1. tetragonal Ti5Mn4Cu (space group #123): r²SCAN energy above hull 10 meV/atom, cohesive energy 4.14 eV/atom, states at Fermi level 0.93 per eV per atom, unenhanced Sommerfeld coefficient 21.9 mJ/(mol K²), density 6.32 g/cm³
2. orthorhombic La3Ru2Cu2Ge4 (space group #71): r²SCAN energy above hull 14 meV/atom, cohesive energy 5.06 eV/atom, states at Fermi level 0.45 per eV per atom, unenhanced Sommerfeld coefficient 11.7 mJ/(mol K²), density 7.63 g/cm³
3. orthorhombic La5PdGa2 (space group #55): r²SCAN energy above hull 44 meV/atom, cohesive energy 4.22 eV/atom, states at Fermi level 1.02 per eV per atom, unenhanced Sommerfeld coefficient 19.20 mJ/(mol K²), density 6.52 g/cm³
4. tetragonal Ba8Bi4O3 (space group #139): r2SCAN+rVV10 energy above hull 96 meV/atom, cohesive energy 4.22 eV/atom, states at Fermi level 0.67 per eV per atom, unenhanced Sommerfeld coefficient 23.9 mJ/(mol K²), density 6.27 g/cm³, formation energy with spin-orbit coupling -1.814 eV/atom
5. Ba6PtAg2 (space group P21/c): r²SCAN energy above hull 16 meV/atom, cohesive energy 2.99 eV/atom, states at Fermi level 0.77 per eV per atom, unenhanced Sommerfeld coefficient 16.29 mJ/(mol K²), density 4.97 g/cm³, formation energy with spin-orbit coupling -0.345 eV/atom
6. tetragonal Ce2ONTe (space group #119): r²SCAN energy above hull 10 meV/atom, cohesive energy 6.06 eV/atom, states at Fermi level 1.34 per eV per atom, unenhanced Sommerfeld coefficient 15.80 mJ/(mol K²), density 6.97 g/cm³, formation energy with spin-orbit coupling -2.495 eV/atom
7. monoclinic SrCu3As2 (space group #12): r²SCAN energy above hull 5 meV/atom, cohesive energy 3.71 eV/atom, states at Fermi level 0.28 per eV per atom, unenhanced Sommerfeld coefficient 3.90 mJ/(mol K²), density 6.62 g/cm³
8. Ti3V3Ir2 (space group Pmm2): r²SCAN energy above hull 61 meV/atom, cohesive energy 5.87 eV/atom, states at Fermi level 0.70 per eV per atom, unenhanced Sommerfeld coefficient 13.20 mJ/(mol K²), density 9.76 g/cm³, formation energy with spin-orbit coupling -0.586 eV/atom
9. hexagonal LaMg6In4 (space group #187): r²SCAN energy above hull 41 meV/atom, cohesive energy 2.40 eV/atom, states at Fermi level 0.34 per eV per atom, unenhanced Sommerfeld coefficient 8.7 mJ/(mol K²), density 4.56 g/cm³
10. LaP (space group P63/mmc): r2SCAN+rVV10 energy above hull 111 meV/atom, cohesive energy 5.60 eV/atom, states at Fermi level 0.07 per eV per atom, unenhanced Sommerfeld coefficient 0.32 mJ/(mol K²), density 5.17 g/cm³ [expt.: LaP (Fm-3m): cohesive energy 1050 kJ/mol (heats of formation), Sommerfeld coefficient 0.8 mJ/(mol K²) (specific heat), density 5.22 g/cm³]
11. orthorhombic Ru2PtGa3 (space group #65): r²SCAN energy above hull 0.0 meV/atom, cohesive energy 4.96 eV/atom, states at Fermi level 0.21 per eV per atom, unenhanced Sommerfeld coefficient 2.94 mJ/(mol K²), density 12.17 g/cm³, formation energy with spin-orbit coupling -0.485 eV/atom
12. Sr4GaGe3 (space group Pmm2): r²SCAN energy above hull 9 meV/atom, cohesive energy 3.40 eV/atom, states at Fermi level 0.25 per eV per atom, unenhanced Sommerfeld coefficient 4.80 mJ/(mol K²), density 4.51 g/cm³
13. tetragonal WIr8 (space group #139): r²SCAN energy above hull 0.0 meV/atom, cohesive energy 7.39 eV/atom, states at Fermi level 0.66 per eV per atom, unenhanced Sommerfeld coefficient 14.04 mJ/(mol K²), density 22.14 g/cm³, formation energy with spin-orbit coupling -0.167 eV/atom
14. orthorhombic MgAu2Zn3 (space group #71): r²SCAN energy above hull 45 meV/atom, cohesive energy 2.44 eV/atom, states at Fermi level 0.29 per eV per atom, unenhanced Sommerfeld coefficient 4.08 mJ/(mol K²), density 10.07 g/cm³, formation energy with spin-orbit coupling -0.294 eV/atom
15. tetragonal MgRhGe (space group #129): r²SCAN energy above hull 32 meV/atom, cohesive energy 4.25 eV/atom, states at Fermi level 0.40 per eV per atom, unenhanced Sommerfeld coefficient 2.82 mJ/(mol K²), density 6.53 g/cm³
16. tetragonal CaY2CSb (space group #123): r²SCAN energy above hull 87 meV/atom, cohesive energy 4.85 eV/atom, states at Fermi level 0.39 per eV per atom, unenhanced Sommerfeld coefficient 4.60 mJ/(mol K²), density 4.97 g/cm³, formation energy with spin-orbit coupling -0.752 eV/atom
17. cubic MgPt6Sb (space group #225): r²SCAN energy above hull 42 meV/atom, cohesive energy 5.22 eV/atom, states at Fermi level 0.62 per eV per atom, unenhanced Sommerfeld coefficient 11.76 mJ/(mol K²), density 17.25 g/cm³, formation energy with spin-orbit coupling -0.394 eV/atom
18. orthorhombic AuIn4S3 (space group #59): r2SCAN+rVV10 energy above hull 122 meV/atom, cohesive energy 3.43 eV/atom, states at Fermi level 0.22 per eV per atom, unenhanced Sommerfeld coefficient 4.08 mJ/(mol K²), density 6.44 g/cm³, formation energy with spin-orbit coupling -0.475 eV/atom
19. orthorhombic TaZnAl (space group #38): r²SCAN energy above hull 16 meV/atom, cohesive energy 4.66 eV/atom, states at Fermi level 0.18 per eV per atom, unenhanced Sommerfeld coefficient 1.29 mJ/(mol K²), density 10.12 g/cm³, formation energy with spin-orbit coupling -0.326 eV/atom
20. MgCuAg2 (space group Fm-3m): r²SCAN energy above hull 79 meV/atom, cohesive energy 2.88 eV/atom, states at Fermi level 0.29 per eV per atom, unenhanced Sommerfeld coefficient 2.72 mJ/(mol K²), density 7.93 g/cm³
21. orthorhombic Sr3Au4Zn4 (space group #71): r²SCAN energy above hull 0.0 meV/atom, cohesive energy 2.87 eV/atom, states at Fermi level 0.49 per eV per atom, unenhanced Sommerfeld coefficient 12.8 mJ/(mol K²), density 8.47 g/cm³, formation energy with spin-orbit coupling -0.609 eV/atom
22. monoclinic Zr2CoCuZn (space group #11): r²SCAN energy above hull 92 meV/atom, cohesive energy 4.50 eV/atom, states at Fermi level 0.70 per eV per atom, unenhanced Sommerfeld coefficient 8.25 mJ/(mol K²), density 7.57 g/cm³
23. Sc2ZnAl2 (space group P4/mbm): r²SCAN energy above hull 63 meV/atom, cohesive energy 3.76 eV/atom, states at Fermi level 0.38 per eV per atom, unenhanced Sommerfeld coefficient 4.50 mJ/(mol K²), density 3.65 g/cm³
24. tetragonal HfZr4N4 (space group #87): r²SCAN energy above hull 27 meV/atom, cohesive energy 7.11 eV/atom, states at Fermi level 0.45 per eV per atom, unenhanced Sommerfeld coefficient 9.54 mJ/(mol K²), density 8.29 g/cm³, formation energy with spin-orbit coupling -1.743 eV/atom
25. SrScAu2 (space group P4/mmm): r²SCAN energy above hull 63 meV/atom, cohesive energy 3.95 eV/atom, states at Fermi level 0.80 per eV per atom, unenhanced Sommerfeld coefficient 7.52 mJ/(mol K²), density 9.47 g/cm³, formation energy with spin-orbit coupling -0.807 eV/atom
26. orthorhombic La6MgCo2 (space group #71): r²SCAN energy above hull 31 meV/atom, cohesive energy 3.90 eV/atom, states at Fermi level 1.14 per eV per atom, unenhanced Sommerfeld coefficient 24.30 mJ/(mol K²), density 6.11 g/cm³
27. cubic Sc6In2O (space group #225): r²SCAN energy above hull 24 meV/atom, cohesive energy 4.58 eV/atom, states at Fermi level 0.72 per eV per atom, unenhanced Sommerfeld coefficient 15.30 mJ/(mol K²), density 4.73 g/cm³
28. Ag4SiTe5 (space group I4): r2SCAN+rVV10 energy above hull 59 meV/atom, cohesive energy 3.02 eV/atom, states at Fermi level 0.35 per eV per atom, unenhanced Sommerfeld coefficient 8.2 mJ/(mol K²), density 7.44 g/cm³, formation energy with spin-orbit coupling -0.015 eV/atom
29. rhombohedral Mg2RuZn3 (space group #166): r²SCAN energy above hull 0.0 meV/atom, cohesive energy 2.59 eV/atom, states at Fermi level 0.33 per eV per atom, unenhanced Sommerfeld coefficient 4.62 mJ/(mol K²), density 6.09 g/cm³
30. Rh5Zn2SnB2 (space group P4/mbm): r²SCAN energy above hull 93 meV/atom, cohesive energy 4.99 eV/atom, states at Fermi level 0.23 per eV per atom, unenhanced Sommerfeld coefficient 5.4 mJ/(mol K²), density 9.95 g/cm³, formation energy with spin-orbit coupling -0.404 eV/atom
31. tetragonal SrCuGe (space group #109): r²SCAN energy above hull 31 meV/atom, cohesive energy 3.64 eV/atom, states at Fermi level 0.42 per eV per atom, unenhanced Sommerfeld coefficient 3.00 mJ/(mol K²), density 5.41 g/cm³
32. monoclinic LaPd9Zn3 (space group #12): r²SCAN energy above hull 42 meV/atom, cohesive energy 4.02 eV/atom, states at Fermi level 0.35 per eV per atom, unenhanced Sommerfeld coefficient 10.9 mJ/(mol K²), density 10.32 g/cm³